DFT results

At the r2SCAN meta-GGA level, CrRu6Ir2 (C2/m) shows a unit cell volume (18 atoms) of 245.3 Å³ and a volume per atom of 13.63 Å³. According to HSE06+D3, cubic Rb2TeBr6 has a unit cell volume of 1196 Å³ and a number of atoms in the cell of 36.